With r²SCAN+U, we obtain for CuFeAlO4 (C2221) a distance to the convex hull of 98 meV/atom and a mass per unit volume of 4.96 g cm⁻³.
Calculations on Ca₃Cu₄O₁₁Ra₂Tl (Pmm2) with r2SCAN meta-GGA (remark: One compound that might be among its lowest competing phases, Tl7Ra8Ca8Cu12O39 (structure by analogy, space group I4/mmm, with 74 atoms in its primitive cell), went uncalculated, so the energy above the hull may be too low) yield a distance to the convex hull of 30 meV/atom.
With r2SCAN meta-GGA, we obtain for wurtzite CdO (P6₃mc) a distance to the convex hull of 78 meV/atom, a cohesion energy of 3.13 eV/atom and a mass per unit volume of 6.56 g cm⁻³. Experimentally, CdO (Fm-3m) has a cohesive energy of 147.5 kcal/mol and a density of 8.238 g/cm³.
With r2SCAN meta-GGA, we obtain for Nb₃O₂₄P₆Sn (R3) a distance to the convex hull of 0.0 meV/atom, a cohesion energy of 5.78 eV/atom, a mass per unit volume of 3.31 g cm⁻³ and a ΔE_f with SOC of -2.516 eV/atom.
Calculations on KCu2IBr2 (P21/m) with r²SCAN+rVV10 yield a distance to the convex hull of 12 meV/atom, a cohesion energy of 3.10 eV/atom, a mass per unit volume of 4.61 g cm⁻³ and a ΔE_f with SOC of -0.824 eV/atom.
With r2SCAN meta-GGA, we obtain for S₃UY (Pnma) a distance to the convex hull of 10 meV/atom, a cohesion energy of 5.85 eV/atom, a mass per unit volume of 6.30 g cm⁻³ and a ΔE_f with SOC of -2.148 eV/atom.
Calculations on CaCsInO₃ (Cmcm) with r2SCAN meta-GGA yield a distance to the convex hull of 2 meV/atom, a cohesion energy of 4.47 eV/atom and a mass per unit volume of 5.29 g cm⁻³.
Calculations on Pa₃Rb₄ScTe₈ (R-3m) with r²SCAN+rVV10 yield a distance to the convex hull of 11 meV/atom, a cohesion energy of 4.23 eV/atom, a mass per unit volume of 6.01 g cm⁻³ and a ΔE_f with SOC of -1.212 eV/atom.
With r²SCAN+U, we obtain for CuMoO₆Sb (P4₂nm) a distance to the convex hull of 13 meV/atom, a mass per unit volume of 6.32 g cm⁻³ and a ΔE_f with SOC of -1.572 eV/atom.
Calculations on ordered Sn₀.₅Ge₀.₅S₂ (C2/m) with r²SCAN+rVV10 yield a distance to the convex hull of 82 meV/atom, a cohesion energy of 3.68 eV/atom, a mass per unit volume of 4.12 g cm⁻³ and a ΔE_f with SOC of -0.376 eV/atom.
With r2SCAN meta-GGA, we obtain for Bi₃O₁₀TlV₂ (P1) a distance to the convex hull of 6 meV/atom, a cohesion energy of 4.79 eV/atom, a mass per unit volume of 7.00 g cm⁻³ and a ΔE_f with SOC of -1.770 eV/atom.
With r²SCAN+rVV10, we obtain for C₁₆H₂₄Br₄N₂Zn (P1) a distance to the convex hull of 84 meV/atom, a cohesion energy of 4.43 eV/atom and a mass per unit volume of 2.04 g cm⁻³.
Calculations on Cs₂O₄RbV (P2₁/m) with r2SCAN meta-GGA yield a distance to the convex hull of 4 meV/atom, a cohesion energy of 4.62 eV/atom and a mass per unit volume of 4.24 g cm⁻³.
With r²SCAN+rVV10, we obtain for Cl₄Cs₂F₂Re (C2/m) a distance to the convex hull of 42 meV/atom, a cohesion energy of 3.89 eV/atom, a mass per unit volume of 4.49 g cm⁻³ and a ΔE_f with SOC of -2.040 eV/atom.
Calculations on CeCl₆Se₄ (P-1) with r²SCAN+rVV10 yield a distance to the convex hull of 30 meV/atom, a cohesion energy of 3.25 eV/atom and a mass per unit volume of 3.45 g cm⁻³.
With r2SCAN meta-GGA, we obtain for CuHoO₃ (Pbcm) (remark: 4f levels left out) a distance to the convex hull of 9 meV/atom and a mass per unit volume of 7.75 g cm⁻³.
With r2SCAN meta-GGA, we obtain for cubic F₆Rb₂Ti a distance to the convex hull of 19 meV/atom, a cohesion energy of 4.79 eV/atom and a mass per unit volume of 3.51 g cm⁻³. Experimentally, F6Rb2Ti (P-3m1) has a density of 3.6 g/cm³.
With r2SCAN meta-GGA, we obtain for BiInS₄Zn (Imma) a distance to the convex hull of 71 meV/atom, a cohesion energy of 3.21 eV/atom, a mass per unit volume of 5.27 g cm⁻³ and a ΔE_f with SOC of -0.588 eV/atom.
Calculations on Br₈In₃MnRb₃ (R-3m) with r²SCAN+U+rVV10 yield a distance to the convex hull of 76 meV/atom and a mass per unit volume of 3.71 g cm⁻³.
Calculations on AgDyF₆Fr₂ (Fm-3m) with r2SCAN meta-GGA (remark: 4f levels left out) yield a distance to the convex hull of 0.0 meV/atom, a mass per unit volume of 6.88 g cm⁻³ and a ΔE_f with SOC of -3.194 eV/atom.
With r²SCAN+rVV10, we obtain for BiK₄Na₂P (P-6m2) a distance to the convex hull of 22 meV/atom, a cohesion energy of 1.96 eV/atom, a mass per unit volume of 2.69 g cm⁻³ and a ΔE_f with SOC of -0.447 eV/atom.
With r2SCAN meta-GGA, we obtain for RbAgBiF5 (C2/c) a distance to the convex hull of 92 meV/atom, a cohesion energy of 3.57 eV/atom, a mass per unit volume of 5.21 g cm⁻³ and a ΔE_f with SOC of -2.204 eV/atom.
With r²SCAN+rVV10, we obtain for Cl₄InK₂Na (P2/m) a distance to the convex hull of 68 meV/atom, a cohesion energy of 3.24 eV/atom and a mass per unit volume of 2.59 g cm⁻³.
With r²SCAN+rVV10, we obtain for CsTlHgTe2 (P2/c) a distance to the convex hull of 40 meV/atom, a cohesion energy of 2.36 eV/atom, a mass per unit volume of 6.78 g cm⁻³ and a ΔE_f with SOC of -0.573 eV/atom.
With r²SCAN+rVV10, we obtain for Cl₄Cs₂NpO₂ (I4/mmm) a distance to the convex hull of 14 meV/atom, a cohesion energy of 4.41 eV/atom, a mass per unit volume of 4.22 g cm⁻³ and a ΔE_f with SOC of -2.486 eV/atom. In experiments on Cl4Cs2NpO2 (C2/m), the formation enthalpy is -2056.1 kJ/mol, or -2.3678 eV/atom (298.15 K).
Calculations on CrBrCl2 (C2/m) with r²SCAN+U+rVV10 yield a distance to the convex hull of 1 meV/atom and a mass per unit volume of 3.55 g cm⁻³.
Calculations on GdWO4Br (P-1) with r2SCAN meta-GGA yield a distance to the convex hull of 0.0 meV/atom, a cohesion energy of 6.24 eV/atom, a mass per unit volume of 6.29 g cm⁻³ and a ΔE_f with SOC of -2.706 eV/atom.
Calculations on BeHgTe₂ (I-42d) with r²SCAN+rVV10 yield a distance to the convex hull of 13 meV/atom, a cohesion energy of 2.71 eV/atom, a mass per unit volume of 6.97 g cm⁻³ and a ΔE_f with SOC of -0.302 eV/atom.
Calculations on PbCuInCl6 (P-31c) with r²SCAN+rVV10 yield a distance to the convex hull of 52 meV/atom, a cohesion energy of 3.20 eV/atom, a mass per unit volume of 4.39 g cm⁻³ and a ΔE_f with SOC of -1.192 eV/atom.
With r2SCAN meta-GGA, we obtain for AmCClN₂ (P2₁/m) a distance to the convex hull of 0.0 meV/atom, a cohesion energy of 5.29 eV/atom, a mass per unit volume of 7.02 g cm⁻³ and a ΔE_f with SOC of -1.164 eV/atom.
With r2SCAN meta-GGA, we obtain for Na3TcO5 (P3121) a distance to the convex hull of 0.0 meV/atom, a cohesion energy of 4.40 eV/atom and a mass per unit volume of 3.50 g cm⁻³.
With r2SCAN meta-GGA, we obtain for As₂KO₇Tl (P1) a distance to the convex hull of 0.0 meV/atom, a cohesion energy of 3.98 eV/atom, a mass per unit volume of 4.85 g cm⁻³ and a ΔE_f with SOC of -1.375 eV/atom.